[DFT-r2SCAN] AuGeSe [No. 29]: mean Bader charge (Au) = -0.27 e, mean Bader charge (Ge) = 0.69 e, mean Bader charge (Se) = -0.42 e
[DFT-r2SCAN] Ti5Ir4Cu [P4/mmm]: mean Bader charge (Ti) = 1.50 e, mean Bader charge (Ir) = -1.61 e, mean Bader charge (Cu) = -1.07 e
[r²SCAN+rVV10] C10H18Cl4N4O2W [No. 15]: mean Bader charge (N) = -0.86 e, mean Bader charge (H) = 0.12 e, mean Bader charge (W) = 2.18 e, mean Bader charge (C) = 0.37 e, mean Bader charge (O) = -1.14 e, mean Bader charge (Cl) = -0.60 e
[DFT-r2SCAN] tantalum chromium aluminum carbide (TaCrAlC) [No. 186]: mean Bader charge (Ta) = 0.95 e, mean Bader charge (Cr) = 0.82 e, mean Bader charge (Al) = -0.02 e, mean Bader charge (C) = -1.75 e